According to r2SCAN, BaYB2O6 (space group R-3) has a min. optical phonon freq. at Γ (imag. as negative) of 32.38 cm-1.
At the r2SCAN level, Cr4ZnC2As (space group P-6m2) shows an ωp of 1.98 eV, a square root of the mean-square Fermi velocity of 2.41 ×10⁵ m/s, an interconnect figure of merit ρλ of 33.6 ×10⁻¹⁶ Ω m², a smallest intraband plasma frequency of 0.37 eV, a maximum plasma energy ħω_p of 2.41 eV and a product of bulk resistivity and mean free path (ρ0λ) along the optimal axis of 22.9 ×10⁻¹⁶ Ω m².
At the r2SCAN level, the (010) surface of Gd2B4O9 (space group P-1) (ending in O over Gd) shows an energy of occupied surface states above the valence band maximum of 0.40 eV and a scalar surface stress ½ Tr f (positive if tensile) of 1.0 N/m.
According to r2SCAN with HSE06 band edges, P on N's site in rock-salt ScN (space group Fm-3m) (in the growth that favours it most) has a defect formation energy ΔHD,q (q = 0, EF = EV) of 2.87 eV.